Simulation summary

## GdYbV2O8 (space group I-4m2)
r2SCAN results
E_above_hull: 3 meV/atom
cohesive energy: 6.33 eV atom⁻¹
density: 5.82 g/cm^3
spin-orbit-corrected formation energy per atom: -3.168 eV atom⁻¹

## Y6CoI10 (space group P-1)
r2SCAN+rVV10 results
E_above_hull: 1 meV/atom
cohesive energy: 4.06 eV atom⁻¹
density: 5.03 g/cm^3
spin-orbit-corrected formation energy per atom: -1.366 eV atom⁻¹

## Sr2HgOsO6 (space group R3)
r2SCAN results
E_above_hull: 91 meV/atom
cohesive energy: 4.74 eV atom⁻¹
density: 6.67 g/cm^3
spin-orbit-corrected formation energy per atom: -1.819 eV atom⁻¹

## low-temperature 2H-BaMnO3
r2SCAN+U results
E_above_hull: 0.0 meV/atom
density: 5.79 g/cm^3
lab value: BaMnO3 (β, hexagonal, P63/mmc): density = 6.07 g/cm³ (pycnometry)

## Na5CaH7 (space group Cmcm)
r2SCAN results
E_above_hull: 31 meV/atom
cohesive energy: 2.18 eV atom⁻¹
density: 1.52 g/cm^3

## TlNdP2S7 (space group P21/c)
r2SCAN+rVV10 results
remark: 4f levels left out
E_above_hull: 0.0 meV/atom
density: 3.96 g/cm^3
spin-orbit-corrected formation energy per atom: -0.886 eV atom⁻¹

## Cs2ScBr5 (space group I4mm)
r2SCAN+rVV10 results
E_above_hull: 65 meV/atom
cohesive energy: 3.66 eV atom⁻¹
density: 3.73 g/cm^3

## CuC10N2H8Br4 (space group P-1)
r2SCAN+rVV10 results
E_above_hull: 298 meV/atom
cohesive energy: 4.66 eV atom⁻¹
density: 2.65 g/cm^3

## KTlTe (space group Pnma)
r2SCAN+rVV10 results
E_above_hull: 10 meV/atom
cohesive energy: 2.70 eV atom⁻¹
density: 5.57 g/cm^3
spin-orbit-corrected formation energy per atom: -0.744 eV atom⁻¹

## MnZr(AsO4)2 (space group I-4m2)
r2SCAN+U results
E_above_hull: 0.0 meV/atom
density: 4.97 g/cm^3

## K4In2Si8O21 (space group P21/c)
r2SCAN results
E_above_hull: 0.0 meV/atom
cohesive energy: 5.75 eV atom⁻¹
density: 3.09 g/cm^3

## K2Cu2PaTe4 (space group C2/m)
r2SCAN+rVV10 results
E_above_hull: 3 meV/atom
cohesive energy: 3.88 eV atom⁻¹
density: 5.82 g/cm^3
spin-orbit-corrected formation energy per atom: -0.877 eV atom⁻¹

## K4Sm3BiS8 (space group R-3m)
r2SCAN+rVV10 results
remark: 4f levels left out
E_above_hull: 0.0 meV/atom
density: 4.18 g/cm^3
spin-orbit-corrected formation energy per atom: -1.849 eV atom⁻¹

## Bi2InS4Cl (space group C2/m)
r2SCAN+rVV10 results
E_above_hull: 0.0 meV/atom
cohesive energy: 3.39 eV atom⁻¹
density: 6.23 g/cm^3
spin-orbit-corrected formation energy per atom: -0.636 eV atom⁻¹

## Cs3Pb2PaO6 (space group P-3m1)
r2SCAN results
E_above_hull: 0.0 meV/atom
cohesive energy: 4.81 eV atom⁻¹
density: 6.82 g/cm^3
spin-orbit-corrected formation energy per atom: -2.193 eV atom⁻¹

## K2Dy2NpSe6 (space group C2/m)
r2SCAN+rVV10 results
remark: 4f levels left out
E_above_hull: 22 meV/atom
density: 5.44 g/cm^3
net magnetic moment excluding 4f moments: 0.00 μB per formula unit

## C13H17NO4 (space group P-1)
r2SCAN+rVV10 results
E_above_hull: 137 meV/atom
cohesive energy: 4.79 eV atom⁻¹
density: 1.39 g/cm^3

## BaCaBe2(BO3)2F2 (space group P-3c1)
r2SCAN results
E_above_hull: 0.0 meV/atom
cohesive energy: 6.30 eV atom⁻¹
density: 3.82 g/cm^3

## K2PbBi2O6 (space group C2/m)
r2SCAN results
E_above_hull: 84 meV/atom
cohesive energy: 3.67 eV atom⁻¹
density: 6.41 g/cm^3
spin-orbit-corrected formation energy per atom: -1.188 eV atom⁻¹

## Rb2CoCrSe4 (space group Fddd)
r2SCAN+rVV10 results
E_above_hull: 43 meV/atom
cohesive energy: 3.54 eV atom⁻¹
density: 4.35 g/cm^3

## Cu2FeAsO6 (space group P1)
r2SCAN+U results
E_above_hull: 101 meV/atom
density: 5.98 g/cm^3

## Na2C2 (space group Immm)
r2SCAN results
E_above_hull: 114 meV/atom
cohesive energy: 4.23 eV atom⁻¹
density: 1.65 g/cm^3
lab value: Na2C2 (I41/acd): density = 1.6 g/cm³ (X-ray)

## C14H10N4O6Zn (space group P-1)
r2SCAN+rVV10 results
E_above_hull: 226 meV/atom
cohesive energy: 5.20 eV atom⁻¹
density: 1.85 g/cm^3

## Rb2HoTmSe4 (space group P2/m)
r2SCAN+rVV10 results
remark: 4f levels left out
E_above_hull: 0.0 meV/atom
density: 5.79 g/cm^3